DFT results

Crystal; Space group; Theory; Cell volume [Å³]; Number of formula units Z
InAl2GaO6; Cm; MACE-MPA-0+D3(BJ) (machine-learned potential); 221.3; 2